Br6GaNa2Sc (space group R3, No. 146) | r2SCAN+rVV10 | hole mass (in the ab plane) 2.2 m_e | hole mass (along c) 5.1 m_e
BaCl4 (space group P-1, No. 2) | r2SCAN+rVV10 | hole mass (at 7° from b) 1.4 m_e | hole mass (at 22° from [10−1]) 2.6 m_e | hole mass (at 28° from [111]) 12 m_e
Li2MoO6Te (space group P21/c, No. 14) | r2SCAN meta-GGA | hole mass (at 13° from the normal to the bc plane) 1.1 m_e | hole mass (at 13° from c) 1.9 m_e | hole mass (along b) 7.0 m_e
Ag3Bi3NpS8 (space group R-3m, No. 166) | r2SCAN meta-GGA | hole mass (in the ab plane) 0.28 m_e | hole mass (along c) 0.59 m_e